1. orthorhombic CuAu8Si2 [Immm]: DFT (r2SCAN) unit cell volume 384.3 Å³, number of formula units Z 2, volume per atom 17.47 Å³
2. tetragonal WMnRh6 [P4/mmm]: DFT (r2SCAN) unit cell volume 111.4 Å³, number of atoms in the cell 8, volume per atom 13.93 Å³